Calculated properties

## rhombohedral Zn$_3$Mg$_2$SSe$_4$ [R3m, rhombohedral]
r2SCAN meta-GGA results
remark: without LO-TO splitting
maximum zone-center phonon frequency (no LO-TO splitting): 354 cm⁻¹

## La3ScS6 [Pnnm]
r2SCAN meta-GGA results
first moment of the normalized lanthanum partial phonon density of states: 112 cm⁻¹
first moment of the normalized scandium partial phonon density of states: 200 cm⁻¹
first moment of the normalized sulfur partial phonon density of states: 218 cm⁻¹

## orthorhombic silver indium tin sulfide (AgInSnS$_4$) [Imma, orthorhombic]
r2SCAN + SOC results
remark: The undoped crystal's own electrons and holes change the coefficient by 10 μV/K or more up to 10¹⁹ per cm³ at 900 K, and the second set's often at heavier doping and lower temperature too. Those values hang on the gap, and on giving electrons and holes the same relaxation time. r2SCAN usually makes a gap too narrow. HSE06 gives these bands a gap of 1.45 eV
intrinsic Seebeck coefficient at 600 K with DOS scattering: -704 μV K⁻¹
intrinsic Seebeck coefficient at 900 K with DOS scattering: -440 μV K⁻¹

## orthorhombic Pt-Ga compound Pt$_2$Ga [Pnma, orthorhombic]
r2SCAN meta-GGA results
imaginary part of the interband dielectric function at 0.5 eV: 50
imaginary part of the interband dielectric function at 0.75 eV: 43
imaginary part of the interband dielectric function at 1 eV: 39
imaginary part of the interband dielectric function at 1.25 eV: 33
imaginary part of the interband dielectric function at 1.5 eV: 37
imaginary part of the interband dielectric function at 2 eV: 23

## K3CrO3F3 [R3]
HSE06 hybrid DFT results
calculated band gap: 4.02 eV

## LiBNH5 [Pbca], electrons
r2SCAN + SOC results
Seebeck coefficient (1e+18 cm⁻³ doping, 900 K): -572 μV K⁻¹
Seebeck coefficient (1e+19 cm⁻³ doping, 900 K): -375 μV K⁻¹
Seebeck coefficient (1e+20 cm⁻³ doping, 900 K): -187 μV K⁻¹

## cubic barium manganese rhenium oxide (Ba$_2$MnReO$_6$) [Fm-3m, cubic]
r2SCAN+U results
zz component of the Ba electric-field-gradient tensor in its principal axis system: 0.00 ×10²¹ V/m²
zz component of the Mn electric-field-gradient tensor in its principal axis system: 0.00 ×10²¹ V/m²
zz component of the Re electric-field-gradient tensor in its principal axis system: 0.00 ×10²¹ V/m²
zz component of the O electric-field-gradient tensor in its principal axis system: 3.34 ×10²¹ V/m²
asymmetry parameter of the electric field gradient at O: 0.00
O NQCC (absolute value): 2.07 MHz

## rhombohedral magnesium titanium sulfide (MgTi$_4$S$_8$) [R-3m, rhombohedral]
r2SCAN meta-GGA results
minimum Ti–S interatomic distance: 2.44 angstrom
minimum Mg–S interatomic distance: 2.53 angstrom

## rhombohedral YRaKB$_6$O$_{12}$ [R3, rhombohedral]
r2SCAN meta-GGA results
cell volume per atom: 12.8 A^3/atom

## bilayer with PbI$_2$ on top of HfNCl
r2SCAN+rVV10 results
interlayer adhesion energy: 9.81 meV/Å^2
d$_{interlayer}$: 3.52 angstrom
interfacial dipole step ΔV: 0.039 eV

## orthorhombic yttrium bismuth hafnium oxide (YBiHfO$_5$) [Pbca, orthorhombic]
r2SCAN+rVV10 results
crystal density: 8.13 g cm⁻³
energy above the lowest-energy combination of other phases: 23 meV atom⁻¹
atomization energy per atom: 6.58 eV per atom

## monoclinic BeZnSi$_2$N$_4$ [Pc, monoclinic]
the study of doping limits (r2SCAN, against HSE06's band edges) results
Fermi-level limit for hole doping, measured upward from the top of the valence band: 1.82 eV
E$_C$ − E$_F$ at the n-type doping limit: 1.87 eV
minimum of the electron and hole doping limits: 1.82 eV